Within HSE, the (010) surface of Sn2SiS4 [P21/c] (ending in S over S and S, from the bulk band edges) is found to have a surface electron affinity (EA) of 3.6 eV. Within r²SCAN, a (001) slab of usovite (Al2MgCaBa2F14) (F-terminated, with Mg beneath, from the bulk band edges) is found to have a surface electron affinity (EA) of 0.6 eV.